Calculations on interstitial Ba in Ba4TiSb4 [P42/nmc] (in the growth that favours it most) with r2SCAN+rVV10 with HSE06 band edges (remark: further charges may be stable) yield a formation energy E_f of the defect with charge +2 for a Fermi level at the top of the valence band of 1.84 eV and a formation energy E_f of the defect with charge +1 for a Fermi level at the top of the valence band of 2.31 eV.

Calculations on Ti-site Nd (Nd_Ti) in Ti2O(PO4)2 [#2] (2i site at (0.28, 0.77, 0.15), under the growth conditions most favorable for the defect) with r2SCAN with HSE06 band edges (remark: further charges may be stable) yield a formation energy E_f of the defect with charge +1 for a Fermi level at the top of the valence band of 3.59 eV, a formation energy E_f of the defect with charge 0 for a Fermi level at the top of the valence band of 3.45 eV and a formation energy E_f of the defect with charge -1 for a Fermi level at the top of the valence band of 5.00 eV.

Calculations on interstitial F (F_i) in MgGaF5 [#20] (at the chemical potential limit most favorable to the defect) with r2SCAN with HSE06 band edges yield a formation energy E_f of the defect with charge +1 for a Fermi level at the top of the valence band of 1.06 eV, a formation energy E_f of the defect with charge 0 for a Fermi level at the top of the valence band of 2.81 eV and a formation energy E_f of the defect with charge -1 for a Fermi level at the top of the valence band of 6.00 eV.

With r2SCAN+rVV10 with HSE06 band edges, we obtain for S on Ge's site in Rb2GeS3 [C2/m] (in the growth that favours it most) a formation energy E_f of the defect with charge +2 for a Fermi level at the top of the valence band of 0.23 eV, a formation energy E_f of the defect with charge +1 for a Fermi level at the top of the valence band of 0.30 eV, a formation energy E_f of the defect with charge 0 for a Fermi level at the top of the valence band of 0.81 eV, a formation energy E_f of the defect with charge -1 for a Fermi level at the top of the valence band of 2.96 eV and a formation energy E_f of the defect with charge -2 for a Fermi level at the top of the valence band of 5.58 eV.

Calculations on Er on Cu's site in CuMg2AlSe4 [I-42m] (in the growth that favours it most) with r2SCAN with HSE06 band edges yield a formation energy E_f of the defect with charge +2 for a Fermi level at the top of the valence band of -0.12 eV, a formation energy E_f of the defect with charge +1 for a Fermi level at the top of the valence band of 1.65 eV, a formation energy E_f of the defect with charge 0 for a Fermi level at the top of the valence band of 4.17 eV, a formation energy E_f of the defect with charge -1 for a Fermi level at the top of the valence band of 7.11 eV and a formation energy E_f of the defect with charge -2 for a Fermi level at the top of the valence band of 9.91 eV.

Calculations on Ga-site Co (Co_Ga) in In3GaO6 [#206] (at the chemical potential limit most favorable to the defect) with r2SCAN with HSE06 band edges yield a formation energy E_f of the defect with charge +2 for a Fermi level at the top of the valence band of -1.06 eV, a formation energy E_f of the defect with charge 0 for a Fermi level at the top of the valence band of 0.55 eV and a formation energy E_f of the defect with charge -1 for a Fermi level at the top of the valence band of 3.11 eV.

Calculations on Nd-site Sm (Sm_Nd) in RbNdMo2O8 [#60] (at the chemical potential limit most favorable to the defect) with r2SCAN with HSE06 band edges yield a formation energy E_f of the defect with charge 0 for a Fermi level at the top of the valence band of 0.06 eV.

With r2SCAN+rVV10 with HSE06 band edges, we obtain for In on Cd's site in MgCdTe2 [P-4m2] (in the growth that favours it most) a formation energy E_f of the defect with charge +1 for a Fermi level at the top of the valence band of -1.03 eV and a formation energy E_f of the defect with charge -1 for a Fermi level at the top of the valence band of 3.01 eV.

With r2SCAN+rVV10 with HSE06 band edges, we obtain for La vacancy in La3Au3Bi4 [I-43d] (in the growth that favours it most) a formation energy E_f of the defect with charge 0 for a Fermi level at the top of the valence band of 2.23 eV, a formation energy E_f of the defect with charge -1 for a Fermi level at the top of the valence band of 2.38 eV, a formation energy E_f of the defect with charge -2 for a Fermi level at the top of the valence band of 2.69 eV and a formation energy E_f of the defect with charge -3 for a Fermi level at the top of the valence band of 3.00 eV.

Calculations on interstitial Sr in Sr6SnO8 [Fm-3m] (in the growth that favours it most) with r2SCAN with HSE06 band edges (remark: further charges may be stable) yield a formation energy E_f of the defect with charge +2 for a Fermi level at the top of the valence band of -5.24 eV, a formation energy E_f of the defect with charge +1 for a Fermi level at the top of the valence band of -1.42 eV and a formation energy E_f of the defect with charge 0 for a Fermi level at the top of the valence band of 2.51 eV.

With r2SCAN+rVV10 with HSE06 band edges, we obtain for a P vacancy defect (v_P) in Ba2CaAl2P4 [#12] (4i site at (0.47, 0, 0.25), under the growth conditions most favorable for the defect) (remark: further charges may be stable) a formation energy E_f of the defect with charge +2 for a Fermi level at the top of the valence band of -0.29 eV, a formation energy E_f of the defect with charge +1 for a Fermi level at the top of the valence band of -0.27 eV and a formation energy E_f of the defect with charge 0 for a Fermi level at the top of the valence band of 0.73 eV.

With r2SCAN with HSE06 band edges, we obtain for an Ag vacancy defect (v_Ag) in Ag2SnGeS4 [#31] (at the chemical potential limit most favorable to the defect) a formation energy E_f of the defect with charge +1 for a Fermi level at the top of the valence band of 1.85 eV, a formation energy E_f of the defect with charge 0 for a Fermi level at the top of the valence band of 1.22 eV and a formation energy E_f of the defect with charge -1 for a Fermi level at the top of the valence band of 1.26 eV.